Simulation summary

compound; space group; functional; first-neighbor distance r(Pd–Bi) [angstrom]; first-neighbor distance r(Ba–Pd) [angstrom]; first-neighbor distance r(Ba–Bi) [angstrom]
Ba2Pd2Bi3; Cmcm; r²SCAN+rVV10; 2.83; 3.16; 3.47